| Compound | Symmetry | Method | Result |
|---|---|---|---|
| palladium | R-3m, no. 166 | r2SCAN + SOC | MAE/V -1.55 MJ/m³; magnetic anisotropy energy (MAE) -0.15 meV per magnetic atom; spin magnetization 0.32 T |
| LiV(PO4)F | P-1 | r2SCAN+U and HSE06 | wavenumber ν̃ of the most intense IR line 996 1/cm; integrated molar absorption coefficient of the strongest IR band 1469 km/mol; sum of infrared (IR) band intensities 6868 km/mol; highest polar longitudinal optical phonon frequency 1197 1/cm |